Computed values

Q: What does DFT (r2SCAN) give for VTiO₄ [P2₁/m]?
A: The total spin moment is 1.00 μB per formula unit.

Task: estimate the r²SCAN+U+rVV10 result for MgCuO₂ [Cmme].
Answer: magnetic moment 0.00 μB/formula unit

Task: estimate the DFT (r2SCAN) result for Pb₂CoLa₆ [Fm-3m].
Answer: magnetic moment 0.00 μB per formula unit

Task: estimate the DFT (PBEsol) result for CrH3 [Pm-3m] (remark: another spin order may be lower).
Answer: total magnetic moment 1.96 μB/formula unit